[r²SCAN+rVV10] KGe5Br11 [C2/m]: ΔE_hull = 82 meV per atom, cohesion energy = 2.86 eV atom⁻¹, density = 3.92 g/cm^3
[r²SCAN+U] V(BF₄)F [C2/c]: pressure coefficient of the highest-frequency mode = 10.0 cm-1/GPa, Grüneisen parameter of the highest-frequency mode = 0.19, minimum mode Grüneisen parameter for frequencies at or above 50 cm-1 = -1.7, modulus of volume elasticity = 21 GPa
[r²SCAN] Pt₅Al₆ [Immm]: cell volume per atom = 15.1 Å^3/atom
[MS0] Mn₅InAl₄ [P4/mmm]: net magnetic moment μ = 1.24 μB per atom